DFT results

Calculations on InGa$_3$Sn in P$\bar{1}$ with r2SCAN meta-GGA yield an enthalpy of formation of 0.10 eV atom⁻¹.

With r2SCAN meta-GGA, we obtain for LiGa(SO$_4$)$_2$ in C2/m an O 2p PDOS per atom integrated over occupied states of 4.9 and a mean energy of the filled oxygen 2p states measured from the valence band edge of -3.15 eV.

With r2SCAN meta-GGA, we obtain for the Ca$_2$ZrS$_4$ (0 1 0) surface in Pbam (terminated by S over Ca, from the bulk band edges) a surface ionisation energy of 5.06 eV.

With r2SCAN meta-GGA, we obtain for La$_3$WO$_6$(BO$_3$) in P6$_3$ a u$_{rms}$,∥c(La, 298 K) of 0.078 Å, a root mean square atomic displacement (La, ⊥ c, 298 K) of 0.076 Å, a u$_{rms}$,∥c(W, 298 K) of 0.067 Å, a root mean square atomic displacement (W, ⊥ c, 298 K) of 0.065 Å, a u$_{rms}$,∥c(B, 298 K) of 0.083 Å and a root mean square atomic displacement (B, ⊥ c, 298 K) of 0.080 Å.